Simulation summary

formula  symmetry  system  theory  result
Sc2ZrCo  P4/mmm  -  DFT (r2SCAN)  maximum ρλ over the transport axes 40.1 ×10⁻¹⁶ Ω m²
Li<sub>2</sub>Cd<sub>3</sub>GeTe<sub>3</sub>Se<sub>2</sub>S  P1  -  r2SCAN+rVV10  atomic volume 27.0 Å³ per atom
AgBi<sub>3</sub>O<sub>2</sub>(PO<sub>4</sub>)<sub>2</sub>  P1  Sr<sub>Ag</sub>, equilibrated with the crystal's decomposition phases  r2SCAN with HSE06 band edges  ΔE<sub>f</sub>(q = +1) with the Fermi energy at the VBM 0.19 eV; ΔE<sub>f</sub>(q = 0) with the Fermi energy at the VBM 2.99 eV; ΔE<sub>f</sub>(q = -1) with the Fermi energy at the VBM 6.32 eV
RaTc2O8  C2/m  -  DFT (r2SCAN)  energy above the convex hull 0.0 meV per atom; cohesive energy per atom 5.30 eV atom⁻¹; density 4.85 g/cm^3; DFT+SOC formation energy -1.964 eV atom⁻¹
In6Ti2O13  R-3  -  DD-r2SCANH with spin-orbit coupling  DD-r²SCANH direct–fundamental gap difference E<sub>g</sub>,dir − E<sub>g</sub> 0.00 eV
K<sub>2</sub>Pd  Fm-3m  -  r2SCAN+rVV10  density 2.72 g/cm^3; cohesive energy per atom 1.95 eV atom⁻¹
HoCuS<sub>2</sub>  Pnma  -  r2SCAN shifted to the HSE06 gap  refractive index for 589 nm light polarised parallel to the a-axis 2.67; index of refraction for b-polarized light (589 nm) 2.84; c-axis refractive index at 589 nm 2.85
HfTi2As2  P4/mbm  -  DFT (r2SCAN)  calculated E<sub>gap</sub> with SO coupling 0.00 eV